Computed values

PET-OMAD-S (machine-learned potential) predicts that Cu3TeS3Cl (R3m, rhombohedral) has a volume of the conventional unit cell (hexagonal axes, Z = 3) of 465.8 Å³ and a volume per atom of 19.41 Å³.

PBEsol predicts that praseodymium orthogallate (R-3c, rhombohedral) has a volume of the conventional unit cell (hexagonal axes) of 346.2 Å³ and a number of atoms in the cell of 30.

PET-OMat-S (machine-learned potential) gives Ta3Ge4Si2 (C2, monoclinic) a volume of the conventional unit cell (Z = 2) of 285.6 Å³ and a volume per atom of 15.87 Å³.

r2SCAN predicts that TlTi2O2 (I4/mmm) has a volume of the conventional unit cell of 146.8 Å³, a number of atoms in the cell of 10 and a volume per atom of 14.68 Å³.

PET-OMAD-S (machine-learned potential) gives rutile tungsten(IV) oxide a volume of the conventional unit cell of 65.88 Å³, a number of atoms in the cell of 6 and a volume per atom of 10.98 Å³.

r2SCAN predicts that barium tellurite (C2/c, monoclinic) has a volume of the conventional unit cell of 755.6 Å³ and a number of formula units Z of 8.

r²SCAN+rVV10 gives dipotassium tetraiodozincate (Cmcm, orthorhombic) a volume of the conventional unit cell of 1223 Å³ and a number of atoms in the cell of 28.

r2SCAN gives Rb3Rh2O6 (R-3, rhombohedral) a volume of the conventional unit cell (hexagonal axes, 66 atoms) of 1156 Å³.

r2SCAN predicts that GeSi2O2 (C2, monoclinic) has a volume of the conventional unit cell of 2613 Å³, a number of atoms in the cell of 150 and a volume per atom of 17.42 Å³.

r2SCAN gives KCu(CN)2 (R-3m) a volume of the conventional unit cell (hexagonal axes) of 333.2 Å³ and a number of formula units Z of 3.

r²SCAN+rVV10 gives cesium monoantimonide (P2_12_12_1, orthorhombic) a volume of the conventional unit cell (16 atoms) of 742.7 Å³ and a volume per atom of 46.42 Å³.

r2SCAN predicts that gallium(III) phosphate (I-4, tetragonal) has a volume of the conventional unit cell (12 atoms) of 179.4 Å³.

r²SCAN+rVV10 gives α-tin(II) oxide a volume of the conventional unit cell of 68.64 Å³, a number of atoms in the cell of 4 and a volume per atom of 17.16 Å³.

OFR2 predicts that TiNb3CN3 (P3m1, trigonal) has a volume of the conventional unit cell of 85.04 Å³, a number of atoms in the cell of 8 and a volume per atom of 10.63 Å³.

r2SCAN predicts that SnGeScSb3Te8 (Pm, monoclinic) has a volume of the conventional unit cell of 449.6 Å³, a number of formula units Z of 1 and a volume per atom of 32.11 Å³.

PBEsol gives Ga2Al2As3Sb (C2, monoclinic) a volume of the conventional unit cell of 387.9 Å³ and a number of atoms in the cell of 16.

r2SCAN gives ThPdAl (P-62m, hexagonal) a volume of the conventional unit cell of 192.5 Å³ and a number of formula units Z of 3.

HISS predicts that CaSc2In3 (P2/m) has a volume of the conventional unit cell of 145.8 Å³ and a number of formula units Z of 1.

MS0 predicts that Mg5CdPt4Au2 (I4/mmm, tetragonal) has a volume of the conventional unit cell of 385.0 Å³, a number of atoms in the cell of 24 and a volume per atom of 16.04 Å³.

r2SCAN gives V4GeC2Sb (P-6m2, hexagonal) a volume of the conventional unit cell of 101.4 Å³ and a number of formula units Z of 1.

LAK predicts that niobium iron antimonide (F-43m, cubic) has a volume of the conventional unit cell (12 atoms) of 216.2 Å³.

r2SCAN predicts that anatase (titanium(IV) oxide) has a volume of the conventional unit cell (Z = 4) of 136.8 Å³ and a volume per atom of 11.40 Å³.

r²SCAN+rVV10 gives Cs2MgBr4 (Pnma, orthorhombic) a volume of the conventional unit cell of 1071 Å³, a number of formula units Z of 4 and a volume per atom of 38.25 Å³.

PBEsol predicts that HfTiSe4 (R-3m) has a volume of the conventional unit cell (hexagonal axes) of 358.4 Å³ and a number of formula units Z of 3.

SevenNet-0+D3(BJ) (machine-learned potential) gives BaPbTi2O6 (P4mm, tetragonal) a volume of the conventional unit cell of 127.4 Å³, a number of formula units Z of 1 and a volume per atom of 12.74 Å³.

PBEsol predicts that K2CaZnF6 (Fm-3m) has a volume of the conventional unit cell (40 atoms) of 602.2 Å³.

r2SCAN gives carborundum (P6_3/mmc, hexagonal) a volume of the conventional unit cell (4 atoms) of 33.24 Å³ and a volume per atom of 8.309 Å³.

HSE06+D3 predicts that PNO2F6 (C2/m, monoclinic) has a volume of the conventional unit cell (20 atoms) of 243.2 Å³ and a volume per atom of 12.16 Å³.

r2SCAN predicts that pentasulfur hexanitride (C2/c, monoclinic) has a volume of the conventional unit cell (Z = 4) of 740.1 Å³ and a volume per atom of 16.82 Å³.

AM05 predicts that Sr4IrS6 (R-3c) has a volume of the conventional unit cell (hexagonal axes) of 1532 Å³, a number of formula units Z of 6 and a volume per atom of 23.22 Å³.

PET-OMAD-S (machine-learned potential) predicts that MgZnTe2 (P-4m2, tetragonal) has a volume of the conventional unit cell of 122.4 Å³ and a number of formula units Z of 1.

PW91 predicts that LaIrSi3 (I4mm, tetragonal) has a volume of the conventional unit cell of 183.4 Å³ and a number of formula units Z of 2.